First-principles data

Crystal & Symmetry & System & Theory & Remark & Result \\
\hline
LaLuCu2O2Te2 & P4mm & - & MACE-MPA-0+D3(BJ) (machine-learned potential) & - & formation enthalpy -1.9 eV per atom \\
Na$_{6}$Mg$_{2}$(CO$_{3}$)$_{4}$(SO$_{4}$) & Fd$\bar{3}$, cubic & - & r²SCAN & - & average volume of sodium atoms by Bader partitioning 8.7 Å³; average volume of magnesium atoms by Bader partitioning 4.7 Å³; average volume of carbon atoms by Bader partitioning 3.3 Å³; average volume of sulfur atoms by Bader partitioning 3.6 Å³; average volume of oxygen atoms by Bader partitioning 15.8 Å³ \\
C$_{5}$H$_{6}$BiCl$_{4}$N & Cc, monoclinic & - & r2SCAN and r2SCAN+rVV10 & - & max. polar LO freq. 3378 cm⁻¹ \\
europium gadolinium copper sulfide (EuGdCuS$_{3}$) & Cmcm, orthorhombic & - & r²SCAN & - & Gd quadrupolar coupling constant C$_{Q}$ (absolute value) 98.4 MHz; highest zero-field quadrupole resonance frequency of the Gd nuclei 51.7 MHz; electric field gradient V$_{zz}$ at Cu 1.10 ×10²¹ V/m²; quadrupole asymmetry parameter for copper 0.93; Cu quadrupolar coupling constant C$_{Q}$ (absolute value) 5.85 MHz; highest zero-field quadrupole resonance frequency of the Cu nuclei 3.32 MHz \\
W(110) in contact with Li-terminated LiAlO$_{2}$(101) (γ-LiAlO2 type) & - & - & r2SCAN+rVV10 & - & interface distance d$_{int}$ 1.89 angstrom \\
CaTa$_{2}$O(P$_{4}$O$_{13}$)(P$_{2}$O$_{7}$) & C2/m, monoclinic & Li at the Ca position (Li$_{\mathrm{Ca}}$) & r2SCAN with HSE06 band edges & further charges may be stable & ZPL (e⁻ capture at q = 0) 2.79 eV; lattice reorganization energy λ (e⁻ capture, initial q = 0) 1.43 eV; mean energy of the phonons coupled to electron capture by a center of charge 0 102 meV; Huang–Rhys factor S (lower bound, electron capture, q = 0) 14.0; classical electron capture barrier for charge state 0 0.32 eV; vertical emission energy for radiative electron capture by the 0 state 1.36 eV \\
Cd$_{3}$SSe$_{2}$ & P3m1, trigonal & under uniaxial strain of +3.6% in the [0001] direction, other dimensions fixed & Stillinger-Weber (force field) & - & E(ε) − E(0) 11.26 meV per atom; uniaxial stress σ (positive in tension) 3.679 GPa \\
Ti-Rh-Al compound TiRh$_{5}$Al$_{4}$ & P4/mmm, tetragonal & - & r²SCAN & metallic, and in good metals electrons carry most of the heat & B/G 2.06; longitudinal elastic wave velocity (v$_{l}$) 6.53 km/s; transverse sound velocity 3.54 km/s; Debye-averaged speed of sound 3.95 km/s; T$_{Debye}$ 494 K; minimum phonon thermal conductivity 1.3 W/mK \\
titanium ruthenium nickel germanide (Ti$_{2}$RuNiGe$_{2}$) & Pmn2$_{1}$, orthorhombic & In at the Ge position (In$_{\mathrm{Ge}}$) (next to 1 Ni, 3 Ru and 5 Ti), sublattice concentration 1/8 & vdW-DF2 & - & density of electronic states g(E) within roughly 0.4 eV on either side of the Fermi level 0.724 states/eV per atom \\
Ho-Mg compound Ho$_{2}$Mg & I4/mmm, tetragonal & (102) face & r2SCAN+rVV10 & - & electron work function 3.4 eV \\
ScNiGa$_{2}$/GaAs(110) stack & - & - & r2SCAN with HSE06 band edges & this method failed its lab check & n-type Schottky barrier 0.43 eV; p-type Schottky barrier 0.80 eV \\
CuHgPuO5 & C2/c & - & r2SCAN shifted to the HSE06 gap & - & theoretical absorption threshold measured from the band-gap energy 0.04 eV; direct-transition absorption onset at α = 10 × 10⁴ cm⁻¹ 2.60 eV; direct optical absorption coefficient α at λ = 589 nm 0.00 per μm; ideal solar cell efficiency for a 0.5 μm thick absorber with direct absorption only 14.0 % \\
nickel iridium sulfide (NiIr$_{2}$S$_{4}$) & Fd$\bar{3}$m, cubic & - & r²SCAN & - & elastic constant C$_{11}$ 142 GPa; elastic constant C$_{12}$ 70.6 GPa; elastic constant C$_{44}$ 47.1 GPa \\
titanium selenide (TiSe$_{2}$) & P6$_{3}$mc, hexagonal & +1.6% biaxial strain parallel to (0001) & rVV10 & without LO-TO splitting & highest-frequency Γ mode without LO–TO splitting 280 cm⁻¹ \\
Ti-Pt compound Ti$_{5}$Pt & C2/m, monoclinic & - & r²SCAN & - & bulk modulus K 138 GPa \\
Zr-Cu-Zn compound Zr$_{5}$Cu$_{4}$Zn & P4/mmm, tetragonal & - & r²SCAN & - & L* 77; redness (a*) 0.00; color parameter b* 8; C* 8 \\
marcasite-type FeSe$_{2}$ & - & - & optB86b-vdW & - & spin moment per Fe atom 0.00 μ_B \\
Sc-Os-Pt compound Sc$_{8}$OsPt$_{2}$ & C2/m, monoclinic & (010) face & r²SCAN & - & electron work function 3.5 eV \\
Ca-Mg-Rh compound CaMg$_{8}$Rh$_{4}$ & I4/mmm, tetragonal & Pd at the Rh position (Pd$_{\mathrm{Rh}}$), with 25% palladium & LDA & doubtful: the average over energy may be far from the value at the Fermi level itself, and can even change the other way & density of electronic states g(E) within roughly 0.4 eV on either side of the Fermi level 0.449 states/eV per atom \\
Cr-Mn compound Cr$_{3}$Mn & P4/mmm, tetragonal & - & r²SCAN & - & chromium 3d occupation number per atom 5.1; DOS-weighted average of E − E$_{F}$ over occupied Cr 3d states -2.79 eV; manganese 3d occupation number per atom 5.5; DOS-weighted average of E − E$_{F}$ over occupied Mn 3d states -3.62 eV \\
sodium indium gallium telluride (Na$_{2}$InGaTe$_{4}$) & I$\bar{4}$2m, tetragonal & - & vdW-DF2 & without LO-TO splitting & highest-frequency Γ mode without LO–TO splitting 187 cm⁻¹ \\
LaZn2PN4 & I-42m & - & r²SCAN & - & ω$_{max}$ 954 cm⁻¹; highest zone-center longitudinal optical phonon frequency 954 cm⁻¹; average phonon frequency ⟨ω⟩ 403 cm⁻¹; Debye temperature from the first moment of the phonon density of states 774 K; width of the widest forbidden frequency range between phonon bands 193 cm⁻¹; phonon zero-point energy E$_{ZP}$ 75.0 meV per atom \\
Ti-Nb-Ni-Cu compound TiNbNi$_{2}$Cu$_{2}$ & P$\bar{3}$m1, trigonal & - & MACE-MPA-0 (machine-learned potential) & - & average volume per atom 13 A^3/atom \\
Al(001) in contact with MoSi$_{2}$(001) (molybdenum disilicide type) & - & - & r2SCAN+rVV10 & - & interfacial work of separation 2.46 J/m^2; work of adhesion (capped at twice the metal surface energy) 2.39 J/m^2; equilibrium wetting angle θ$_{eq}$ 0 °; interface distance d$_{int}$ 1.98 angstrom \\
TiRh2Al8 & Immm & - & r²SCAN & - & average volume per atom 15 A^3/atom \\
Ti$_{3}$C$_{2}$N & Immm, orthorhombic & - & r²SCAN & - & room-temperature resistivity 13 μΩ·cm \\
beryllium mercury lead arsenide (BeHgPb$_{2}$As$_{4}$) & I$\bar{4}$2m, tetragonal & at the lattice parameters of BeHgSn$_{2}$As$_{4}$ & HSE06 & - & density of electronic states g(E) within roughly 0.2 eV on either side of the Fermi level 0.045 states/eV per atom \\
cesium yttrium cadmium selenide (CsYCdSe$_{3}$) & Cmcm, orthorhombic & T/K = 300 & r2SCAN+rVV10 & - & κ$_{L}$,a 2.1 W/mK; b-axis lattice thermal conductivity 0.69 W/mK; lattice part of the thermal conductivity along c 1.4 W/mK \\
Na-Bi compound Na$_{3}$Bi & P$\bar{3}$c1, trigonal & Na vacancy defect (Vac$_{\mathrm{Na}}$), 12g position, fractional coordinates 0.02, 0.35, 0.42, growth environment where the defect forms most readily & r2SCAN+rVV10 with HSE06 band edges & - & E$_{f}$(q = 0, E$_{F}$ = E$_{VBM}$) 0.95 eV; E$_{f}$(q = -1, E$_{F}$ = E$_{VBM}$) 1.02 eV \\
ScHfCoSi2 & C2/m & - & r²SCAN & - & Weiss temperature θ$_{W}$ 113 K \\
a-Zr$_{0.66}$Sr$_{0.18}$Al$_{0.16}$O$_{1.74}$ & - & - & r2SCAN+rVV10 & a learned potential made the glass & constant-volume specific heat (harmonic approximation, 500 K) 0.565 J g⁻¹ K⁻¹; constant-volume specific heat (harmonic approximation, 600 K) 0.584 J g⁻¹ K⁻¹ \\
Cr(Se$_{2}$O$_{5}$)(SeO$_{4}$) & Cc, monoclinic & - & r²SCAN & - & hole mass 17° off the c-axis 4.2 m0; hole effective mass at 17 degrees from the direction perpendicular to the bc plane 8.3 m0; b-axis hole mass m$_{h}$,b 12 m0 \\